Computed values

[DFT (r2SCAN)] monoclinic Sr3La2N4 in C2/m: partial DOS of Sr 4d states at EF per eV and Sr atom = 0.029, partial DOS of La 5d states at EF per eV and La atom = 0.022, partial DOS of La 4f states at EF per eV and La atom = 0.007, partial DOS of N 2p states at EF per eV and N atom = 0.15
[DFT (r2SCAN)] monoclinic PaReAl2 in P21/m: partial DOS of Pa 6d states at EF per eV and Pa atom = 0.45, partial DOS of Pa 5f states at EF per eV and Pa atom = 1.00, partial DOS of Re 5d states at EF per eV and Re atom = 0.41, partial DOS of Al 3p states at EF per eV and Al atom = 0.17
[DFT (r2SCAN)] orthorhombic LaFe4Si in Cmmm: partial DOS of La 5d states at EF per eV and La atom = 0.49, partial DOS of La 4f states at EF per eV and La atom = 0.058, partial DOS of Fe 3d states at EF per eV and Fe atom = 0.51, partial DOS of Si 3p states at EF per eV and Si atom = 0.23
[DFT (r2SCAN)] TiTaVIr in Pmmm: partial DOS of Ti 3d states at EF per eV and Ti atom = 0.39, partial DOS of Ta 5d states at EF per eV and Ta atom = 0.31, partial DOS of V 3d states at EF per eV and V atom = 0.92, partial DOS of Ir 5d states at EF per eV and Ir atom = 0.22
[DFT (r2SCAN)] monoclinic Zr5Ir2 in C2/c: partial DOS of Zr 4d states at EF per eV and Zr atom = 0.69, partial DOS of Ir 5d states at EF per eV and Ir atom = 0.21
[DFT (r2SCAN)] rhombohedral Sr3CaZn8 in R3m: partial DOS of Sr 4d states at EF per eV and Sr atom = 0.97, partial DOS of Ca 3d states at EF per eV and Ca atom = 0.78, partial DOS of Zn 3d states at EF per eV and Zn atom = 0.008
[DFT (r2SCAN)] monoclinic Ba2Mg2Ag in C2/c: partial DOS of Ba 5d states at EF per eV and Ba atom = 1.33, partial DOS of Ag 4d states at EF per eV and Ag atom = 0.033
[DFT (r2SCAN)] rhombohedral Li4Pt3Si in R32: partial DOS of Pt 5d states at EF per eV and Pt atom = 0.20, partial DOS of Si 3p states at EF per eV and Si atom = 0.56
[DFT (r2SCAN)] tetragonal V2FePt9 in P4/mmm: partial DOS of V 3d states at EF per eV and V atom = 0.88, partial DOS of Fe 3d states at EF per eV and Fe atom = 0.73, partial DOS of Pt 5d states at EF per eV and Pt atom = 0.62
[r²SCAN+rVV10] Ba2Pt3AuSb4 in P-4m2: partial DOS of Ba 5d states at EF per eV and Ba atom = 0.39, partial DOS of Pt 5d states at EF per eV and Pt atom = 0.38, partial DOS of Au 5d states at EF per eV and Au atom = 0.13, partial DOS of Sb 5s states at EF per eV and Sb atom = 0.062, partial DOS of Sb 5p states at EF per eV and Sb atom = 0.51
[DFT (r2SCAN)] NbFeGe in P4/nmm: partial DOS of Nb 4d states at EF per eV and Nb atom = 0.71, partial DOS of Fe 3d states at EF per eV and Fe atom = 0.36, partial DOS of Ge 4s states at EF per eV and Ge atom = 0.006, partial DOS of Ge 4p states at EF per eV and Ge atom = 0.080
[DFT (r2SCAN)] tetragonal NiPdGa in P4/nmm: partial DOS of Ni 3d states at EF per eV and Ni atom = 0.75, partial DOS of Pd 4d states at EF per eV and Pd atom = 0.23, partial DOS of Ga 4s states at EF per eV and Ga atom = 0.11, partial DOS of Ga 4p states at EF per eV and Ga atom = 0.28